BeCdSi2As4 (space group I-4) | DFT-r2SCAN | theoretical density 4.64 g cm⁻³ | signed distance to the hull of all other phases (positive above) 43 meV/atom | crystal binding energy relative to isolated atoms 3.41 eV/atom
Sc4CSeS2 (space group P-1) | DFT-HSE06 | atomic volume 17.0 Å^3/atom
BaCu3As2 (space group C2/m) | DFT-r2SCAN | calculated band gap 0.00 eV
Ga2Al4O9 (space group P-3c1) | the study of doping limits (r2SCAN, against HSE06's band edges) | p-type pinning level E_pin − E_VBM 1.05 eV
TbPdGa (space group Pnma) | DFT-r2SCAN | Fermi-level density of states 0.55 per eV per atom
LaPdP (space group P-6m2) | RPA@r2SCAN | formation energy per atom -1.34 eV/atom
Y2MgCu2 (space group C2/c) | DFT-r2SCAN | zz component of the Y electric-field-gradient tensor in its principal axis system 3.09 ×10²¹ V/m² | asymmetry parameter of the electric field gradient at Y 0.90 | zz component of the Mg electric-field-gradient tensor in its principal axis system -0.80 ×10²¹ V/m² | asymmetry parameter of the electric field gradient at Mg 0.63 | magnitude of the Mg quadrupole coupling constant 3.86 MHz | highest zero-field quadrupole resonance frequency of the Mg nuclei 1.09 MHz
NbCu2CoAl2 (space group Pmma), -1% axial strain in the [010] direction | PET-MAD-S 1.6 (machine-learned potential) | atomic volume 13.0 Å^3/atom
hexagonal MgB2(10-10) with a tetragonal Sn(100) overlayer, lattice match 4 | r2SCAN+rVV10 | ideal work of separation 1.74 J/m2 | minimum interfacial distance 2.28 Å | ΔΦ (Sn relative to MgB2) -0.628 eV
P42/mnm TaO2(100) on Fm-3m MgO(100) | r2SCAN+rVV10 | minimum interfacial distance 1.97 Å | interface dipole potential step ΔV 1.45 eV
FePdNi4(110) surface (space group C2/m), 12.8 Å thin film | DFT-r2SCAN | net magnetic moment μ 1.09 μ_B/atom
Ba2IrO4 (space group I4/mmm) | r2SCAN+rVV10 | atomic volume 15.2 Å^3/atom
C17H15ClO2 (space group P21) | r2SCAN+rVV10 | mean C Bader volume 10.1 Å^3 | mean H Bader volume 6.3 Å^3 | mean O Bader volume 15.1 Å^3 | mean Cl Bader volume 30.5 Å^3
Mg3NF3 (space group Pm-3m), (110) surface | DFT-r2SCAN | surface energy per unit area 1.40 J/m2
MgRhZn (space group Amm2) | DFT-r2SCAN | Bader partial charge averaged over Mg sites 1.56 e | Bader partial charge averaged over Rh sites -1.52 e | Bader partial charge averaged over Zn sites -0.04 e
BaBiSbO6 (space group P-31c), 121Sb Mössbauer spectrum | DFT-r2SCAN | Sb isomer shift relative to InSb 7.78 mm/s | Mössbauer quadrupole coupling of antimony -0.98 mm/s | zz component of the Sb electric-field-gradient tensor in its principal axis system 2.22 ×10²¹ V/m² | asymmetry parameter of the electric field gradient at Sb 0.00
CsScMo2O8 (space group P-3m1), Ba atom occupying a Cs lattice site | r2SCAN with HSE06 band edges (remark: further charges may be stable) | zero-phonon line (ZPL) for hole capture at q = 0 3.89 eV | relaxation energy for hole capture in charge state 0 1.16 eV | average phonon energy ⟨ħω⟩ for hole trapping at a defect of charge 0 84 meV | classical energy barrier for hole capture by multiphonon emission at charge 0 1.60 eV | free-to-bound emission peak (radiative hole capture, initial q = 0) 2.73 eV | full width at half maximum of the emission band at 300 K for hole capture at charge 0 0.76 eV
orthorhombic InPO4(112) with a cubic ZnSe(110) overlayer | r2SCAN+rVV10 | ideal work of separation 0.386 J/m2 | minimum interfacial distance 1.97 Å | interface dipole potential step ΔV -0.391 eV
VNiPt (space group Imm2) | DFT-r2SCAN | formation energy per atom -0.45 eV/atom
PbNi(SeO3)2 (space group Cmc21), T = 300 K | r2SCAN+U | cubic force at classical thermal amplitudes (% of harmonic) 15 | percent 4-phonon contribution to τ⁻¹ of heat-carrying phonons 20 | wave-like tunneling share of κL in percent 24
AgHg2AlS4 (space group I-42m) | r2SCAN + spin-orbit coupling (remark: The undoped crystal's own electrons and holes change the coefficient by 10 μV/K or more up to 10¹⁹ per cm³ at 900 K, and the second set's often at heavier doping and lower temperature too. Those values, of which some even have their sign reversed, hang on the gap, and on giving electrons and holes the same relaxation time. r2SCAN usually makes a gap too narrow. HSE06 gives these bands a gap of 1.55 eV) | intrinsic Saa(600 K) -525 μV/K | intrinsic Saa(900 K) -342 μV/K | intrinsic Scc(600 K) -597 μV/K | intrinsic Scc(900 K) -394 μV/K
monoclinic AlNbO4(20-1) with a tetragonal MgF2(100) overlayer | r2SCAN+rVV10 | ideal work of separation 0.493 J/m2 | minimum interfacial distance 2.08 Å | interface dipole potential step ΔV 0.632 eV
Y4CuIn3 (space group P4/mmm) | DFT-r2SCAN | bulk modulus B 65 GPa
FeCu3Ni3 (space group I4mm) | DFT (LDA) | atomic volume 10.4 Å^3/atom
Ba2Mg3Cu2 (space group C2/m) | DFT-r2SCAN | partial DOS of Ba 5d states at EF per eV and Ba atom 1.06 | partial DOS of Cu 3d states at EF per eV and Cu atom 0.067
monoclinic LaNbO4(110)/hexagonal CdS(11-20) junction | r2SCAN+rVV10 with HSE06 band edges | valence band discontinuity ΔEv (positive if higher in LaNbO4) -0.360 eV | conduction band discontinuity ΔEc (positive if higher in LaNbO4) 2.71 eV
Ba2CrNbO6 (space group Fm-3m), -0.8% uniaxial strain along [111] | PET-OMat-S (machine-learned potential) (remark: not the ground state) | atomic volume 13.6 Å^3/atom
CsRb2AlS3 (space group C2/m) | r2SCAN+rVV10 | Bader partial charge averaged over Cs sites 0.79 e | Bader partial charge averaged over Rb sites 0.80 e | Bader partial charge averaged over Al sites 2.33 e | Bader partial charge averaged over S sites -1.58 e
TlInS2-III, T = 300 K | DFT-r2SCAN | frequency at 50% cumulative lattice thermal conductivity 49 1/cm | frequency at 90% cumulative lattice thermal conductivity 179 1/cm
AgGeF5 (space group C2/c) | DFT-r2SCAN | bulk modulus B 38 GPa
Mg2TiSnO6 (space group R3), holes | HSE06 + spin-orbit coupling | highest power factor normalised by the relaxation time at 300 K 30 ×10¹⁰ W/(m K² s) | highest power factor normalised by the relaxation time at 600 K 43 ×10¹⁰ W/(m K² s) | highest power factor normalised by the relaxation time at 900 K 44 ×10¹⁰ W/(m K² s)
VOBr2 (space group Immm), FM | r2SCAN+D3(BJ) | formation energy per atom -1.74 eV/atom